First-principles data

[r²SCAN+rVV10] Cs2SnGeBr6 in Fm-3m, 119Sn Mössbauer spectroscopy: isomer shift against CaSnO3 or SnO2 (Sn) = 3.95 mm/s, quadrupole splitting (Sn) = 0.00 mm/s